Calculated properties

When Ag8Ge in I4/mmm is calculated with DFT (r2SCAN), the unit cell volume is 311.5 Å³ and the number of formula units Z is 2.
We ran DFT-PBEsol on fcc Ir in Fm-3m and found that its unit cell volume is 56.18 Å³ and its number of atoms in the cell is 4.
We ran DFT (r2SCAN) on CaPt₄Ge₁₂ in Im3̄ and found that its unit cell volume is 649.1 Å³ and its number of atoms in the cell is 34.
When LiMgPdSb in F4̄3m is calculated with PET-OMAD-S (machine-learned potential), the unit cell volume is 270.8 Å³ and the number of formula units Z is 4.